{"compound": "monoclinic Al2Se3S2", "space_group": "Cm", "method": "rev-vdW-DF2", "volume of the unit cell [Å³]": 326.3, "number of atoms in the cell": 14}
{"compound": "cubic Mg-Ni-Au compound Mg2NiAu", "space_group": "Fm-3m", "method": "hybrid DFT (HSE06)", "volume of the unit cell [Å³]": 251.8, "number of formula units Z": 4}
{"compound": "orthorhombic Au-Zn-Al compound Au3Zn2Al", "space_group": "Cmmm", "method": "hybrid DFT (HSE06)", "volume of the unit cell (12 atoms) [Å³]": 191.3}
{"compound": "tetragonal manganese indium oxide (MnIn31O32)", "space_group": "I4mm", "method": "HSEsol", "volume of the unit cell (128 atoms) [Å³]": 2249, "volume per atom [Å³]": 17.57}
{"compound": "cubic barium indium oxide (BaIn2O4)", "space_group": "Fd-3m", "method": "MACE-MPA-0 (machine-learned potential)", "volume of the unit cell [Å³]": 949.8, "number of formula units Z": 8, "volume per atom [Å³]": 16.96}
{"compound": "KGdTe2", "space_group": "R-3m", "method": "SevenNet-0 (machine-learned potential)", "volume of the unit cell (hexagonal axes, Z = 3) [Å³]": 445.9}
{"compound": "monoclinic calcium beryllium zinc phosphide (Ca2BeZn3P4)", "space_group": "P21/m", "method": "DFT (r2SCAN)", "volume of the unit cell [Å³]": 365.0, "number of atoms in the cell": 20, "volume per atom [Å³]": 18.25}
{"compound": "orthorhombic Nb-Pt compound NbPt", "space_group": "Pnma", "method": "hybrid DFT (HSE06)", "volume of the unit cell [Å³]": 262.0, "number of formula units Z": 8, "volume per atom [Å³]": 16.38}
{"compound": "tetragonal Pd-Ag-Zn compound Pd2AgZn", "space_group": "P4/mmm", "method": "DFT (r2SCAN)", "volume of the unit cell (Z = 1) [Å³]": 59.96}
{"compound": "orthorhombic iridium germanide (IrGe2)", "space_group": "Pnnm", "method": "PET-OMat-S (machine-learned potential)", "volume of the unit cell (6 atoms) [Å³]": 105.5, "volume per atom [Å³]": 17.59}
{"compound": "tetragonal Ba-Ag compound Ba4Ag", "space_group": "P4/nbm", "method": "DFT (r2SCAN)", "volume of the unit cell [Å³]": 540.7, "number of formula units Z": 2}
{"compound": "Fr2AsOF5", "space_group": "I4mm", "method": "DFT-PBEsol", "volume of the unit cell [Å³]": 386.8, "number of atoms in the cell": 18}
{"compound": "MgCdPt3Si", "space_group": "R3m", "method": "DFT-PBEsol", "volume of the unit cell (hexagonal axes) [Å³]": 289.7, "number of atoms in the cell": 18, "volume per atom [Å³]": 16.09}
{"compound": "monoclinic lithium titanium nitride (Li2Ti4N5)", "space_group": "C2/m", "method": "DFT (r2SCAN)", "volume of the unit cell (Z = 2) [Å³]": 227.0, "volume per atom [Å³]": 10.32}
{"compound": "Ti4Ta4C5N3", "space_group": "R-3m", "method": "DFT (r2SCAN)", "volume of the unit cell (hexagonal axes) [Å³]": 500.2, "number of formula units Z": 3}
{"compound": "trigonal barium calcium hafnium oxide (Ba3CaHf2O8)", "space_group": "P-3m1", "method": "DFT (r2SCAN)", "volume of the unit cell [Å³]": 250.4, "number of atoms in the cell": 14}